DFT results

r²SCAN+rVV10 gives BaLa3Se4 (space group Cmmm) an interband ε2 (3 eV) of 0.70 and an interband ε2 (5 eV) of 7.4. r2SCAN gives Zr4Fe5Al (space group P4/mmm) an interband ε2 (3 eV) of 18 and an interband ε2 (5 eV) of 12. r2SCAN predicts that YbCdPb (space group P$\bar{6}$2m) has an interband ε2 (0.5 eV) of 39, an interband ε2 (0.75 eV) of 35, an interband ε2 (1 eV) of 20, an interband ε2 (1.25 eV) of 19, an interband ε2 (1.5 eV) of 34 and an interband ε2 (2 eV) of 32. r2SCAN gives ErCoGa$_5$ (space group P4/mmm) an interband ε2 (3 eV) of 23 and an interband ε2 (5 eV) of 8.0.